DFT results

r²SCAN+rVV10 predicts that NpO₂Cl (space group P2₁/m) has a mean electron mass of 4.00 electron masses.
HSE06 + spin-orbit coupling gives conduction-band electrons in Ca₃N₂ (space group C2/m) a Seebeck coefficient at 900 K (doping 1e+18 per cm³) of -486 μV/K and a Seebeck coefficient at 900 K (doping 1e+19 per cm³) of -292 μV/K.